Computed values

SrGa2Si2 (space group P-3m1), (11-20) surface, 8.4 Å film / DFT (r2SCAN) / mean distance to the nearest neighbour 2.588 Å / distance between the film's outermost nuclei 6.558 Å / shortest distance between two atoms 2.405 Å
ZrAl3-type InPd3 (space group #139), biaxially strained by +1% in the (001) plane, cell otherwise fixed / DFT (r2SCAN) / mean distance to the nearest neighbour 2.815 Å / shortest distance from Pd to its first shell of neighbours 2.810 Å / longest distance from Pd to its first shell of neighbours 2.920 Å
Al5P3As2, (010) film, about 8 Å thick ({110} on the underlying cubic axes), with Sb for the outermost As / DFT (PBEsol) / mean distance to the nearest neighbour 2.370 Å / height between the outermost atoms 7.035 Å / distance from a replaced site to the nearest atom of the rest of the film 2.607 Å
Tl2ZnF4 (space group I4/mmm), +2% biaxial strain in the (001) plane, other dimensions held / hybrid DFT (HSE06) / mean distance to the nearest neighbour 2.296 Å / shortest distance from Tl to its first shell of neighbours 2.943 Å / longest distance from Tl to its first shell of neighbours 3.076 Å
CrMo4Ta3 (space group #123), (110) surface, 4.5 Å thick layer / DFT (r2SCAN) / mean distance to the nearest neighbour 2.533 Å / distance between the film's outermost nuclei 2.140 Å / shortest distance between two atoms 2.334 Å
Li2PbO3, (010) film, about 14 Å thick, with Zr for the outermost Pb / DFT (PBEsol) / mean distance to the nearest neighbour 2.023 Å / height between the outermost atoms 12.65 Å / distance from a replaced site to the nearest atom of the rest of the film 1.961 Å
Zn2ZrMg, (110)-oriented slab, ~12 Å thick, outermost Mg replaced by Hf / DFT (PBEsol) / mean distance to the nearest neighbour 2.787 Å / height between the outermost atoms 9.458 Å / distance from a replaced site to the nearest atom of the rest of the film 2.847 Å
SrKBr3 (space group #63), (100) surface, 8.8 Å thick layer / hybrid DFT (HSE06) / mean distance to the nearest neighbour 3.021 Å / distance between the film's outermost nuclei 8.179 Å / shortest distance between two atoms 2.893 Å